Simulation summary

Calculations on MgTa₂S₄ (Imm2, no. 44) with r2SCAN+SOC (remark: The undoped crystal's own electrons and holes change the coefficient by 10 μV/K or more up to 10¹⁸ per cm³ at 300 K, up to 10¹⁹ at 600 K and up to 10²⁰ at 900 K, and the second set's often at heavier doping and lower temperature too. Those values, of which some even have their sign reversed, hang on the gap, and on giving electrons and holes the same relaxation time. r2SCAN usually makes a gap too narrow. HSE06 gives these bands a gap of 0.48 eV) yield a relaxation-time-normalized electrical conductivity of the undoped crystal parallel to the a axis at room temperature of 0.013 ×10¹⁸ per Ω m s, a relaxation-time-normalized electrical conductivity of the undoped crystal parallel to the a axis at 600 K of 0.42 ×10¹⁸ per Ω m s, a relaxation-time-normalized electrical conductivity of the undoped crystal parallel to the a axis at 900 K of 1.8 ×10¹⁸ per Ω m s, a b-axis electrical conductivity per relaxation time σ/τ of the undoped material at room temperature of 0.023 ×10¹⁸ per Ω m s, a b-axis electrical conductivity per relaxation time σ/τ of the undoped material at 600 K of 0.72 ×10¹⁸ per Ω m s and a b-axis electrical conductivity per relaxation time σ/τ of the undoped material at 900 K of 2.9 ×10¹⁸ per Ω m s.